When conduction-band electrons in monoclinic InBiO4 (P2/c) is calculated with r2SCAN + spin-orbit coupling (remark: The undoped crystal's own electrons and holes change the coefficient by 10 μV/K or more up to 10¹⁹ per cm³ at 600 K and up to 10¹⁹ at 900 K, and the second set's often at heavier doping and lower temperature too. Those values hang on the gap, and on giving electrons and holes the same relaxation time. r2SCAN usually makes a gap too narrow. HSE06 gives these bands a gap of 1.16 eV), the Seebeck coefficient at 900 K (doping 1e+18 per cm³) is -129 μV/K, the Seebeck coefficient at 900 K (doping 1e+19 per cm³) is -126 μV/K and the Seebeck coefficient at 900 K (doping 1e+20 per cm³) is -76 μV/K. We ran r2SCAN+rVV10 on triclinic C3S8 (P-1) and found that its calculated band gap is 1.52 eV.